First-principles data

## Sn3Pd4RhSr2 (P-4m2), recoil-free γ-ray resonance absorption by tin-119
DFT-r2SCAN results
mean isomer shift against CaSnO3 or SnO2: 1.82 mm/s

## Sr2FeCuSn4 (Amm2), 119Sn Mössbauer spectrum
DFT-r2SCAN results
mean isomer shift against CaSnO3 or SnO2: 1.95 mm/s

## Sn3In4MgBa2 (P-4m2), recoil-free γ-ray resonance absorption by tin-119
DFT-r2SCAN results
mean isomer shift against CaSnO3 or SnO2: 2.14 mm/s

## Sn3Ca5Br16 (Cm), recoil-free γ-ray resonance absorption by tin-119
r²SCAN+rVV10 results
mean isomer shift against CaSnO3 or SnO2: 4.26 mm/s

## SnHSe2 (Pm), recoil-free γ-ray resonance absorption by tin-119
r²SCAN+rVV10 results
mean isomer shift against CaSnO3 or SnO2: 2.78 mm/s

## Sn2GaNa5 (P21/m), recoil-free γ-ray resonance absorption by tin-119
DFT-r2SCAN results
mean isomer shift against CaSnO3 or SnO2: 2.04 mm/s

## Sn6SbAs2Te3 (C2/m), recoil-free γ-ray resonance absorption by tin-119
r²SCAN+rVV10 results
mean isomer shift against CaSnO3 or SnO2: 2.93 mm/s

## Sn3InIr2Ca2 (Cm), recoil-free γ-ray resonance absorption by tin-119
DFT-r2SCAN results
mean isomer shift against CaSnO3 or SnO2: 1.74 mm/s

## Sn3Rh4Ca2Ge (P-4m2), recoil-free γ-ray resonance absorption by tin-119
DFT-r2SCAN results
mean isomer shift against CaSnO3 or SnO2: 1.69 mm/s

## Sn6Pd5Mg4 (R3m), recoil-free γ-ray resonance absorption by tin-119
DFT-r2SCAN results
mean isomer shift against CaSnO3 or SnO2: 1.91 mm/s

## Sn7Pd2Sr3 (Cmmm), recoil-free γ-ray resonance absorption by tin-119
DFT-r2SCAN results
mean isomer shift against CaSnO3 or SnO2: 2.24 mm/s

## Sn3AgCa3 (C2/m), recoil-free γ-ray resonance absorption by tin-119
DFT-r2SCAN results
mean isomer shift against CaSnO3 or SnO2: 1.93 mm/s